First-principles data

LaRh2SnGe (space group P4/nmm); r2SCAN meta-GGA; interband part of Im ε(ω) at a photon energy of 0.5 eV 39; interband part of Im ε(ω) at a photon energy of 0.75 eV 45; interband part of Im ε(ω) at a photon energy of 1 eV 43; interband part of Im ε(ω) at a photon energy of 1.25 eV 26; interband part of Im ε(ω) at a photon energy of 1.5 eV 16; interband part of Im ε(ω) at a photon energy of 2 eV 16
TiIrAl (space group P-62m); r2SCAN meta-GGA; bulk modulus B_0 195 GPa
BaAg2SiTe2Se2 (space group C2); r2SCAN+rVV10; bulk modulus B_0 36 GPa
ZrHf2Ru3 intermetallic (space group P4/mmm); r2SCAN+SOC; atomic volume 17.0 A^3/atom
Cd5Se4S (space group P3m1); r2SCAN+rVV10; lattice thermal conductivity along the most conductive direction at 300 K (BTE, r2SCAN) 4.78 W m⁻¹ K⁻¹
amorphous nickel-nitrogen (83 at.% Ni and 17 at.% N); r2SCAN meta-GGA (remark: a learned potential made the glass; some cells are partly ordered; this method failed its lab check); κ_lat at T = 300 K 0.78 W m⁻¹ K⁻¹
KAg2SbS3 (space group P-1); r2SCAN meta-GGA; E_f -0.55 eV per atom
hafnium zirconium oxide (HfZrO4) (space group Pc), V_Zr–F_O, alloy with ordered site occupancy; HSE06 hybrid DFT (remark: the host may rearrange around F_O–v_Zr(0); F_O–v_Zr can rearrange into a lower defect; v_Zr(0) can rearrange into a lower defect; the host may rearrange around v_Zr(0); v_Zr can rearrange into a lower defect); association energy (neutral pair from neutral constituents, > 0 is attractive) 4.69 eV